formula & symmetry & system & functional & remark & result \\
\hline
tetragonal Bi$_5$VTi$_{10}$ & I422, #97 & - & r²SCAN & - & calculated band gap with SOC 0.00 eV \\
CdSe & Fm-3m & -1.5% uniaxial strain along [001] & MS2 & - & electronic DOS in a window of about ±0.2 eV centered on the Fermi energy 0.216 states/eV per atom; avg. Fermi velocity v$_F$ 3.449 10⁵ m/s; strain energy E$_s$ 1.645 meV per atom; σ$_{uniaxial}$ (tensile > 0) -1.576 GPa \\
tetragonal AlGaY$_2$ & P4/mmm, #123 & - & PBEsol & - & lowest zone-center optical phonon frequency (negative if imaginary) 111.5 cm-1; basal-plane resistivity due to electron-phonon scattering at room temperature 20.76 μΩ cm; c-axis ρ$_e$-ph at room temperature 21.00 μΩ cm; λ 0.233; electron mean free path λ (300 K) 10.94 nm \\
beta-Ga2O3 & C2/m & N on O's site next to Zr on Ga's site & HSE06 & N_O–Zr_Ga(+5) may not be converged; the host may rearrange around N_O–Zr_Ga(+5) & ε(+5/+2) − E$_v$ 0.47 eV; E$_c$ − ε(+5/+2) 3.72 eV \\
Ag2InBS4 & I-4 & - & HSE06 & - & electronic dielectric constant 6.22; n 2.49; birefringence 0.034; below-gap reflectance 0.183; α$_e$ 24.5 Å³ per formula unit \\
KMgP3O9 & P-6c2 & Li on Mg's site, in the growth that favours it most & r2SCAN with HSE06 band edges & further charges may be stable & defect formation energy with E$_F$ halfway between the VBM and CBM -0.30 eV \\
tetragonal ZnRuZr$_2$ & P4/mmm, #123 & - & PET-MAD-S 1.6 (machine-learned potential) & - & lowest zone-center optical phonon frequency (negative if imaginary) 96.24 cm-1 \\
triclinic Ca$_3$MgFe$_2$C$_6$O$_{18}$ & P$\bar{1}$, #2 & - & r2SCAN+U & - & energy above the ground-state hull 1 meV per atom; mass density 3.14 g/cm^3 \\